| Formula | Symmetry | Case | Method | Remark | Result |
|---|---|---|---|---|---|
| Hf2O7Sc2 | C222_1, No. 20 | - | HSE06 | - | calculated minimum vertical gap between the valence and conduction bands 5.09 eV; volumetric mass density 7.11 g/cc; signed distance to the hull of all other phases (positive above) 148 meV atom⁻¹ |
| Au5Cu6In | Cmmm, No. 65 | - | r²SCAN | - | stiffness coefficient c44 62.9 GPa; stiffness coefficient c55 62.8 GPa; stiffness coefficient c66 27.3 GPa |
| P5Tm | P2_1/m, No. 11 | (010) face, TmP termination above P, from the bulk band edges | HSE06 | 4f levels left out | VBM depth below vacuum 4.8 eV |
| GeSe4Zn2 | I-42m, No. 121 | - | r²SCAN | signs depend on the cell's orientation | lattice contribution to the linear electro-optic coefficient r41 0.45 pm/V; lattice contribution to the linear electro-optic coefficient r63 -0.10 pm/V |
| KNbTe2 | P-6m2, No. 187 | - | PBEsol+DMFT | - | largest long-lived d-shell local moment in the paramagnetic state 0.051 μB; maximum equal-time d-shell moment 1.779 μB |
| Sc2P3N7 | P-421m | - | r²SCAN | - | high-frequency dielectric constant ε∞ 5.48; ε_ionic 8.75; refractive index 2.34; optical birefringence 0.076; sub-gap reflectivity R 0.161; electronic polarizability volume 17.8 Å³ per formula unit |
| CaLi4Sr5 | P4/mmm, No. 123 | - | r²SCAN | - | near-Fermi-level density of states (DOS, window half-width ≈ 0.2 eV) 0.960 states/eV per atom |
| Sr2Cu3AgSn4 | P-4m2 | - | r²SCAN | - | atomic volume 23 Å³/atom |
| CuMg5Pd2 | Pbam, No. 55 | Al_Mg defect (13-fold site), site fraction 1/20 | SG4 | doubtful: it includes the strain energy of another functional's geometry | energy of substitution -0.5 eV |
| AuO3Sc | Cmmm, No. 65 | neutral Sc_Au defect (site 1 of 2), 30-atom supercell | r²SCAN | - | mean outward relaxation of the nearest neighbours around the defect 0.037 Å; largest displacement of a host atom 0.332 Å |
| BeN2OZn3 | P4/mmm, No. 123 | - | PBEsol | without LO-TO splitting | top zone-centre optical mode 1237 1/cm |
| SrCaOTe | P4/nmm | - | r²SCAN | - | E above hull 97 meV atom⁻¹; cohesive energy per atom 4.78 eV atom⁻¹; volumetric mass density 4.50 g/cc; SOC-corrected formation energy -2.529 eV atom⁻¹ |
| PdPt3V2 | Pmm2, No. 25 | - | r²SCAN | - | bulk modulus B 223 GPa |
| SbAs3Te6 | P21/m | (10-3) surface, ending in half a plane of Te over Te, Te and As, from the bulk band edges | r2SCAN+rVV10 | - | VBM depth below vacuum 4.7 eV |
| Br4GaInTl2 | P2/m, No. 10 | - | r2SCAN+rVV10 shifted to the HSE06 gap | - | calculated absorption onset relative to the band gap 0.13 eV; optical absorption edge at 10 μm⁻¹ (direct transitions only) 3.12 eV; absorption coefficient at 589 nm from direct transitions 1.5 per μm; theoretical maximum power conversion efficiency of a 0.5 μm thick solar cell from direct absorption 20.5 % |
| Ba2MoNbO6 | Fm-3m, No. 225 | double counting: following, kelvin: 600 | r2SCAN+DMFT at 600 K, paramagnetic | - | DMFT-calculated electronic gap of the paramagnet 1.5 eV; largest persistent on-site moment along one axis in the paramagnetic DMFT solution 2.60 μB; largest equal-time local moment along one axis in DMFT 2.84 μB |
| As2BaMnOTi | Pmmm, No. 47 | - | HSE06 | - | total magnetic moment per atom 0.8 μ_B/atom |
| AlSn2Zr6 | P-62m, No. 189 | - | r²SCAN | - | g(EF) 0.71 per eV per atom |
| AuSr2Zn2 | Amm2, No. 38 | - | r²SCAN | - | Sr 4d partial density of states at the Fermi level per eV per Sr atom 0.90; Au 5d partial density of states at the Fermi level per eV per Au atom 0.060; Zn 3d partial density of states at the Fermi level per eV per Zn atom 0.006 |
| HSeTaTe | R3m, No. 160 | - | r2SCAN+rVV10 | - | me* in the ab plane 0.54 m0; electron effective mass along the c axis 0.48 m0 |
| FeRh7 | Fm-3m | - | r²SCAN | - | total magnetic moment per atom 0.0 μ_B/atom |
| Na2S4SnZn | I-42m, No. 121 | - | vdW-DF3-opt2 | - | heat of formation -0.9 eV atom⁻¹ |
| AlCOSc | R-3m, No. 166 | - | r²SCAN | - | Sc c-axis RMS displacement at 298 K 0.103 Å; rms displacement of Sc perpendicular to c at 298 K 0.058 Å; Al c-axis RMS displacement at 298 K 0.055 Å; rms displacement of Al perpendicular to c at 298 K 0.061 Å; C c-axis RMS displacement at 298 K 0.076 Å; rms displacement of C perpendicular to c at 298 K 0.059 Å |
| alpha-Cl3NY2 | - | neutral v_Cl defect (3-fold site), 24-atom supercell | LDA | - | net spin magnetisation per cell 1.003 μB; maximum spin magnetic moment on a single atom 0.173 μB |
| CuS3SrY | P2_1/m, No. 11 | - | r²SCAN | - | cV(298 K) 0.415 J/(g K) |
| MnPd2Pt9 | P4/mmm, No. 123 | - | r²SCAN | - | 3d orbital population per Mn atom (occupied states) 5.5; Mn 3d-band center vs. EF (occupied states) -2.82 eV; 4d orbital population per Pd atom (occupied states) 9.3; Pd 4d-band center vs. EF (occupied states) -2.77 eV; 5d orbital population per Pt atom (occupied states) 8.9; Pt 5d-band center vs. EF (occupied states) -3.35 eV |
| CsPb2BiBr8 | P2/m | - | r2SCAN+rVV10 shifted to the HSE06 gap | - | long-wavelength refractive index 2.13; high-frequency dielectric constant ε∞ 4.52; n(589 nm) 2.26; long-wavelength Δn 0.119; 589 nm birefringence 0.154; Abbe coefficient 10 |
| BiBr6Na2Tl | R3, No. 146 | - | r2SCAN+rVV10 | - | E above hull 33 meV atom⁻¹; cohesive energy per atom 2.83 eV atom⁻¹; volumetric mass density 4.74 g/cc; SOC-corrected formation energy -1.166 eV atom⁻¹ |
| Hf2InPd2 | P4/mbm, No. 127 | - | r²SCAN | - | NN Hf–Pd separation 2.74 Å; NN Pd–In separation 2.94 Å |
| Cl4ITl5 | C2/m, No. 12 | - | HSE06 | - | calculated minimum vertical gap between the valence and conduction bands 2.90 eV; calculated electronic band gap Eg with SOC included 2.62 eV; calculated Eg^dir (with SOC) 2.64 eV |
| CeBrCl2 | P21/m | - | HSE06 | - | max abs(m) in Ce atomic spheres 0.99 μB |
| SrPd2AuGe | P4/nmm | - | r²SCAN | - | density of states at the Fermi level with spin-orbit coupling 0.39 per eV per atom |